DFT results

isolated Au atom in bulk Cu subjected to −0.9 GPa at 410 °C; PBEsol energies in the five-frequency model (remark: positive pressure is hydrostatic tension); activation energy of the solute's diffusion 2.03 eV
Zr in Al at 520 °C and +1 GPa; PBEsol energies in the five-frequency model (remark: positive pressure is hydrostatic tension); activation energy of the solute's diffusion 1.85 eV